First-principles data

[r2SCAN, harmonic] Ge1 Ta2 V3 in P6_3/mmc: lowest optical phonon frequency ω_opt(Γ) in r2SCAN (< 0 if imaginary) = 81 1/cm, highest Γ-point phonon frequency without LO-TO splitting (r2SCAN) = 369 1/cm, minimum r2SCAN phonon frequency at cell-doubling zone-boundary points (negative if imaginary) = 51 1/cm, largest-magnitude imaginary frequency in the r2SCAN phonon spectrum (shown as negative, 0 if none) = 0 1/cm, highest phonon frequency calculated with r2SCAN = 369 1/cm, r²SCAN mean phonon frequency = 184 1/cm
[r2SCAN, harmonic] Dy2 Pb1 Pt2 in P4/mbm: lowest optical phonon frequency ω_opt(Γ) in r2SCAN (< 0 if imaginary) = 48 1/cm, highest Γ-point phonon frequency without LO-TO splitting (r2SCAN) = 137 1/cm, minimum r2SCAN phonon frequency at cell-doubling zone-boundary points (negative if imaginary) = 9 1/cm, largest-magnitude imaginary frequency in the r2SCAN phonon spectrum (shown as negative, 0 if none) = 0 1/cm, highest phonon frequency calculated with r2SCAN = 145 1/cm, r²SCAN mean phonon frequency = 84 1/cm
[r2SCAN, harmonic] perovskite lanthanum yttrium oxide, element: La: lowest optical phonon frequency ω_opt(Γ) in r2SCAN (< 0 if imaginary) = 64 1/cm, highest Γ-point phonon frequency without LO-TO splitting (r2SCAN) = 608 1/cm, minimum r2SCAN phonon frequency at cell-doubling zone-boundary points (negative if imaginary) = -15 1/cm, largest-magnitude imaginary frequency in the r2SCAN phonon spectrum (shown as negative, 0 if none) = -15 1/cm, highest phonon frequency calculated with r2SCAN = 612 1/cm
[r2SCAN, harmonic] Be2 C2 Ti1 in P-3m1, at: M: lowest optical phonon frequency ω_opt(Γ) in r2SCAN (< 0 if imaginary) = 297 1/cm, highest Γ-point phonon frequency without LO-TO splitting (r2SCAN) = 759 1/cm, minimum r2SCAN phonon frequency at cell-doubling zone-boundary points (negative if imaginary) = 179 1/cm, largest-magnitude imaginary frequency in the r2SCAN phonon spectrum (shown as negative, 0 if none) = 0 1/cm, highest phonon frequency calculated with r2SCAN = 811 1/cm, r²SCAN mean phonon frequency = 544 1/cm